Computed values

Ge2MnS14Tm6 (P3) was studied in r²SCAN, where its volume of the conventional unit cell equals 472.0 Å³ and its number of formula units Z equals 1. Within RPBE, L12 GeNi3 is found to have a volume of the conventional unit cell of 46.87 Å³ and a number of atoms in the cell of 4. Br4Tl2Zn (P2_1) was studied in GGA-PBE, where its volume of the conventional unit cell equals 510.2 Å³ and its number of atoms in the cell equals 14. Ag2CaSr (P4/mmm) was studied in r²SCAN, where its volume of the conventional unit cell equals 109.3 Å³ and its number of atoms in the cell equals 4. Within BEEF-vdW, C2GeSnTi4 (P-6m2) is found to have a volume of the conventional unit cell of 114.2 Å³ and a number of formula units Z of 1. In2MgO6Si (R-3) was studied in HSE, where its volume of the conventional unit cell (hexagonal axes, 30 atoms) equals 305.8 Å³. Zr4N4At3Br (Fmm2) was studied in r2SCAN+D3(BJ), where its volume of the conventional unit cell (48 atoms) equals 1185 Å³. CoRhAs2S2 (P21) was studied in GGA-PBEsol, where its volume of the conventional unit cell (Z = 2) equals 178.9 Å³. LiNa2RbS2 (P4mm) was studied in MS2, where its volume of the conventional unit cell equals 150.3 Å³, its number of atoms in the cell equals 6 and its volume per atom equals 25.05 Å³. inverse Heusler CoFe2Ga was studied in r2SCAN+rVV10, where its volume of the conventional unit cell equals 185.9 Å³ and its number of formula units Z equals 4. Within r²SCAN, Ni2Se4Si (Fd-3m) is found to have a volume of the conventional unit cell (56 atoms) of 1053 Å³ and a volume per atom of 18.81 Å³. CsInBr3 (P-1) was studied in PET-OMAD-S (machine-learned potential), where its volume of the conventional unit cell equals 416.2 Å³, its number of formula units Z equals 2 and its volume per atom equals 41.62 Å³.